r²SCAN gives LaIrGa₂ [Cmcm] a conventional cell volume of 334.7 Å³, a number of atoms in the cell of 16 and a volume per atom of 20.92 Å³. PBEsol predicts that Hf2NbNi4Ge4 [Immm] has a conventional cell volume of 313.4 Å³ and a number of atoms in the cell of 22. r2SCAN+U predicts that NaFeF4 [P21/c] has a conventional cell volume of 307.2 Å³ and a number of atoms in the cell of 24. PET-OMAD-S (machine-learned potential) predicts that wurtzite ZnO [P63mc] has a conventional cell volume of 47.24 Å³ and a number of atoms in the cell of 4. r2SCAN+U+rVV10 gives CuTaO₃ [R-3c] a conventional cell volume (hexagonal axes, 30 atoms) of 329.4 Å³. r2SCAN+D3(BJ) gives Ca₂MgTe₃ [Immm] a conventional cell volume of 358.5 Å³ and a number of atoms in the cell of 12. r²SCAN gives Ta6NbW3 [P21/m] a conventional cell volume of 345.8 Å³ and a number of formula units Z of 2. r²SCAN predicts that Hf5In4Al [P4/mmm] has a conventional cell volume (10 atoms) of 207.8 Å³. r2SCAN+rVV10 gives Ta₂O₅ [I4/mmm] a conventional cell volume of 994.6 Å³ and a number of formula units Z of 8. MS2 gives LuTaN₂ [P6₃/mmc] (remark: doubtful: the cell isn't fully relaxed) a conventional cell volume (Z = 2) of 91.32 Å³. PBEsol predicts that ZrNi2B2 [I4/mmm] has a conventional cell volume of 101.4 Å³ and a number of atoms in the cell of 10. r2SCAN+rVV10 gives Rb₂Ag₂NpS₄ [C2/m] a conventional cell volume (Z = 2) of 451.1 Å³. r²SCAN gives Na₃H₂At [I4/mmm] a conventional cell volume (12 atoms) of 253.3 Å³. PBEsol gives layered LiRhO₂ a conventional cell volume (hexagonal axes) of 111.8 Å³ and a number of atoms in the cell of 12. PET-OMAD-S (machine-learned potential) predicts that NaSn₂As₂ [R-3m] has a conventional cell volume (hexagonal axes, 15 atoms) of 382.1 Å³ and a volume per atom of 25.48 Å³. PET-MAD-S 1.6 (machine-learned potential) predicts that InGaPSb [P3m1] has a conventional cell volume of 109.5 Å³ and a number of formula units Z of 1. r²SCAN predicts that RbGaSe₂ [I4/mcm] has a conventional cell volume (16 atoms) of 455.8 Å³ and a volume per atom of 28.49 Å³. r²SCAN gives Sc3AsS3 [P41] a conventional cell volume of 595.0 Å³ and a number of atoms in the cell of 28. r²SCAN predicts that KTiF₂Cl₂ [P4/mmm] has a conventional cell volume of 126.3 Å³ and a number of atoms in the cell of 6. r²SCAN predicts that Ag₁₀W₃O₁₄ [P2] has a conventional cell volume (27 atoms) of 413.4 Å³. HSE06+D3 predicts that Rb₄Ge(P₂Se₆)₂ [Pca2₁] has a conventional cell volume of 2372 Å³ and a number of atoms in the cell of 84. PBEsol gives rock-salt LaN [Fm-3m] a conventional cell volume (8 atoms) of 145.0 Å³. r²SCAN predicts that Ag2MgHfO4 [C2/m] has a conventional cell volume (Z = 2) of 216.6 Å³. r2SCAN+rVV10 predicts that LiBeB2 [Cmcm] has a conventional cell volume of 129.3 Å³ and a number of formula units Z of 4. PET-OMat-S (machine-learned potential) predicts that TiIrCoAl [Pmmm] has a conventional cell volume (4 atoms) of 54.65 Å³. PBEsol predicts that CaCdZnO₃ [P2₁/m] has a conventional cell volume (12 atoms) of 143.0 Å³. PBEsol predicts that B2 TiRe has a conventional cell volume of 29.32 Å³ and a number of formula units Z of 1. HSE06 gives Cs₂CuAlCl₂F₄ [P2₁/m] a conventional cell volume (20 atoms) of 600.6 Å³. PET-OMAD-S+D3(BJ) (machine-learned potential) predicts that HfSe5 [Cmcm] has a conventional cell volume of 560.3 Å³, a number of atoms in the cell of 24 and a volume per atom of 23.35 Å³. PBE gives Ta₂NbP₃ [P-6m2] a conventional cell volume of 95.91 Å³ and a number of atoms in the cell of 6. r2SCAN+rVV10 predicts that C₈H₂CrN₂O₅ [C2/c] has a conventional cell volume of 1925 Å³ and a number of atoms in the cell of 144. PBEsol gives Cu5Hg2Ga [Fmmm] a conventional cell volume of 448.0 Å³ and a number of atoms in the cell of 32.